[r2SCAN meta-GGA] scandium niobate (ScNbO4) (C2/c): volume of the unit cell (Z = 4) = 263.2 Å³
[PET-MAD-S 1.6 (machine-learned potential)] KAlF4 (I-4m2): volume of the unit cell (Z = 2) = 183.2 Å³
[r²SCAN+rVV10] Y2Se2S (C2/m): volume of the unit cell = 562.6 Å³, number of formula units Z = 4
[DFT (PBEsol)] CoAg3 (Pmmm): cell volume V = 60.76 Å³, number of atoms in the cell = 4